First-principles data

Formula  Space group  Theory  Estimated depth of Ce³⁺'s 5d level below the conduction band [eV]
strontium yttrium fluoride (SrY2F8)  C2/m, #12  PBEsol, at the ground state's structure  1.13
Gd3Sc5O12  Ia-3d  PBEsol, at the ground state's structure  0.30
K3GdB2O6  Pnma, #62  r²SCAN+U, at the ground state's structure  -0.12